With HSE, we obtain for ZrCu$_2$In (Pmmm) a unit cell volume of 68.23 Å³, a number of formula units Z of 1 and a volume per atom of 17.06 Å³.
With r²SCAN, we obtain for BeGeAs2 (I-42d) a unit cell volume of 316.4 Å³, a number of formula units Z of 4 and a volume per atom of 19.78 Å³.
Calculations on MgCdSnSe3 (Cm) with r²SCAN yield a unit cell volume of 284.6 Å³, a number of formula units Z of 2 and a volume per atom of 23.71 Å³.
Calculations on WC-type NbN (P-6m2) with PET-MAD-S 1.6 (machine-learned potential) yield a unit cell volume (Z = 1) of 21.92 Å³.
Calculations on FeNbO$_4$ (P2/c) with r2SCAN+U yield a unit cell volume of 148.8 Å³ and a number of formula units Z of 2.
Calculations on Nb$_2$RuCo$_3$ (P6$_3$/mmc) with GGA-PBEsol yield a unit cell volume (Z = 2) of 155.1 Å³.
With N12, we obtain for Li$_2$CeN$_2$ (P$\bar{3}$m1) a unit cell volume of 59.56 Å³, a number of atoms in the cell of 5 and a volume per atom of 11.91 Å³.
Calculations on ordered Mg$_{0.4}$Zn$_{0.6}$S (I4/mmm) with MACE-MPA-0 (machine-learned potential) yield a unit cell volume (20 atoms) of 340.0 Å³.
With HSE, we obtain for LaPdGe$_2$Si (I4mm) a unit cell volume (Z = 2) of 194.1 Å³ and a volume per atom of 19.41 Å³.
With HSE, we obtain for BaPb3Se3S (I4/mmm) a unit cell volume of 975.6 Å³, a number of atoms in the cell of 32 and a volume per atom of 30.49 Å³.
With r²SCAN, we obtain for ordered In$_{0.5}$Al$_{0.5}$As$_{0.25}$P$_{0.5}$Sb$_{0.25}$ (Pm) a unit cell volume of 205.9 Å³, a number of atoms in the cell of 8 and a volume per atom of 25.73 Å³.
Calculations on V$_4$Mo (R$\bar{3}$m) with GGA-PBEsol yield a unit cell volume (hexagonal axes) of 201.0 Å³ and a number of formula units Z of 3.
With r²SCAN, we obtain for Ti$_3$MnRu$_2$ (P4/mmm) a unit cell volume of 86.46 Å³ and a number of formula units Z of 1.
Calculations on Ba$_5$Zn$_4$Cd$_2$ (Amm2) with GGA-PBEsol yield a unit cell volume of 674.5 Å³, a number of formula units Z of 2 and a volume per atom of 30.66 Å³.
With r²SCAN, we obtain for Sr$_2$Nd$_4$Y$_2$Bi$_4$O$_6$Te (I4/mmm) a unit cell volume (38 atoms) of 924.9 Å³ and a volume per atom of 24.34 Å³.
With GGA-PBEsol, we obtain for In$_2$AlN$_3$ (P3m1) a unit cell volume (Z = 1) of 82.25 Å³ and a volume per atom of 13.71 Å³.
Calculations on In2Ga2N3As (Cm) with PET-OMAD-S (machine-learned potential) yield a unit cell volume of 254.1 Å³ and a number of formula units Z of 2.
Calculations on ScMgRh$_2$ (Fm$\bar{3}$m) with r²SCAN yield a unit cell volume of 249.6 Å³ and a number of formula units Z of 4.
Calculations on In$_3$AlO$_6$ (P$\bar{6}$m2) with r2SCAN+rVV10 yield a unit cell volume of 121.2 Å³ and a number of formula units Z of 1.
Calculations on C15 CaNi2 (Fd-3m) with r²SCAN yield a unit cell volume of 361.0 Å³ and a number of formula units Z of 8.
With r²SCAN, we obtain for Li$_4$SnSe$_4$ (Pnma) a unit cell volume of 828.0 Å³, a number of formula units Z of 4 and a volume per atom of 23.00 Å³.
Calculations on V$_7$Li (I4/mmm) with GGA-PBEsol yield a unit cell volume (Z = 2) of 206.9 Å³.
With MACE-MPA-0 (machine-learned potential), we obtain for Cu$_2$Ni$_3$Sn$_2$ (Cm) a unit cell volume of 218.4 Å³, a number of atoms in the cell of 14 and a volume per atom of 15.60 Å³.
With r2SCAN+rVV10, we obtain for Sr$_3$Al$_2$N$_4$ (Pnna) a unit cell volume of 558.0 Å³ and a number of atoms in the cell of 36.
Calculations on Bi$_2$S$_2$Te (I4/mmm) with PET-OMAD-S (machine-learned potential) yield a unit cell volume of 266.8 Å³ and a number of atoms in the cell of 10.
With GGA-PBE, we obtain for GdRu$_3$B$_2$ (P6/mmm) a unit cell volume of 79.92 Å³ and a number of atoms in the cell of 6.
With r2SCAN+rVV10, we obtain for Sr$_2$Pt$_2$Bi$_3$ (C2/m) a unit cell volume (14 atoms) of 378.6 Å³.
Calculations on KGaF$_4$ (I$\bar{4}$m2) with SCAN yield a unit cell volume of 184.2 Å³ and a number of atoms in the cell of 12.
Calculations on La$_2$AuIn (Fm$\bar{3}$m) with r²SCAN yield a unit cell volume (16 atoms) of 469.3 Å³.
Calculations on Bi$_4$Si$_3$O$_{12}$ (I$\bar{4}$3d) with optB88-vdW yield a unit cell volume (Z = 4) of 1107 Å³.
Calculations on HfZrC2 (R-3m) with GGA-PBEsol yield a unit cell volume (hexagonal axes) of 299.4 Å³ and a number of atoms in the cell of 24.
With r²SCAN, we obtain for Sm$_2$B$_4$O$_9$ (P$\bar{1}$) a unit cell volume (30 atoms) of 288.0 Å³.